* Sc3CuGaAl2Ge2 (Amm2): PET-OMat-S (machine-learned potential) shear modulus (Hill average) 52.62 GPa, Young's modulus (Hill average) 131.9 GPa, Poisson's ratio (Hill average) 0.253, longitudinal speed of sound in a polycrystal 5.672 km/s, transverse speed of sound in a polycrystal 3.261 km/s, elastic Debye temperature 415.9 K
* MoTa₃Co₇Cu (P3m1, trigonal): PET-OMat-S (machine-learned potential) shear modulus (Hill average) 87.77 GPa, Young's modulus (Hill average) 231.1 GPa, elastic constant C11 358.0 GPa, elastic constant C12 137.7 GPa, elastic constant C13 138.1 GPa, elastic constant C33 348.0 GPa
* CaFeCoP2 (I-4m2): MACE-MPA-0 (machine-learned potential) shear modulus (Hill average) 55.35 GPa, Young's modulus (Hill average) 119.5 GPa, elastic constant C11 221.6 GPa, elastic constant C12 35.82 GPa, elastic constant C13 19.60 GPa, elastic constant C33 26.18 GPa
* Rb2Pb3Te5 (C2/m): DFT (r2SCAN) shear modulus (Hill average) 8.06 GPa, Young's modulus (Hill average) 20.79 GPa, Poisson's ratio (Hill average) 0.290, longitudinal speed of sound in a polycrystal 2.176 km/s, transverse speed of sound in a polycrystal 1.183 km/s, elastic Debye temperature 113.7 K
* CoRuAs (F-43m): PET-OMat-S (machine-learned potential) shear modulus (Hill average) 37.62 GPa, Young's modulus (Hill average) 106.0 GPa, elastic constant C11 294.7 GPa, elastic constant C12 143.4 GPa, elastic constant C44 22.61 GPa, Poisson's ratio (Hill average) 0.409
* VNiPd (Pmmn, orthorhombic): PET-OMat-S (machine-learned potential) shear modulus (Hill average) 74.70 GPa, Young's modulus (Hill average) 198.2 GPa, Poisson's ratio (Hill average) 0.327, longitudinal speed of sound in a polycrystal 5.617 km/s, transverse speed of sound in a polycrystal 2.849 km/s, elastic Debye temperature 404.4 K
* NaMgBi (F4̄3m, cubic): DFT-PBEsol shear modulus (Hill average) 17.31 GPa, Young's modulus (Hill average) 43.46 GPa, elastic constant C11 52.68 GPa, elastic constant C12 18.06 GPa, elastic constant C44 17.31 GPa, Poisson's ratio (Hill average) 0.255
* La₂PAs (P4/mmm, tetragonal): MACE-MPA-0 (machine-learned potential) shear modulus (Hill average) 44.65 GPa, Young's modulus (Hill average) 109.1 GPa, elastic constant C11 122.0 GPa, elastic constant C12 50.00 GPa, elastic constant C13 23.86 GPa, elastic constant C33 148.8 GPa
* TaRhPtZn (I4̄m2, tetragonal): PET-OMat-S (machine-learned potential) shear modulus (Hill average) 77.24 GPa, Young's modulus (Hill average) 207.0 GPa, elastic constant C11 260.2 GPa, elastic constant C12 197.8 GPa, elastic constant C13 169.1 GPa, elastic constant C33 355.4 GPa
* Sr₃CdS₄ (Pm3̄m, cubic): SevenNet-l3i5+D3(BJ) (machine-learned potential) shear modulus (Hill average) 30.50 GPa, Young's modulus (Hill average) 77.46 GPa, elastic constant C11 121.0 GPa, elastic constant C12 23.64 GPa, elastic constant C44 22.09 GPa, Poisson's ratio (Hill average) 0.270
* Tl2SeI4 (I4/mmm): PET-MAD-S 1.6 (machine-learned potential) shear modulus (Hill average) 6.96 GPa, Young's modulus (Hill average) 17.54 GPa, elastic constant C11 25.17 GPa, elastic constant C12 7.32 GPa, elastic constant C13 6.22 GPa, elastic constant C33 20.44 GPa
* Hf₄Mn (Ibam, orthorhombic): PET-OMat-S (machine-learned potential) shear modulus (Hill average) 20.14 GPa, Young's modulus (Hill average) 56.05 GPa, Poisson's ratio (Hill average) 0.391, longitudinal speed of sound in a polycrystal 3.013 km/s, transverse speed of sound in a polycrystal 1.273 km/s, elastic Debye temperature 156.5 K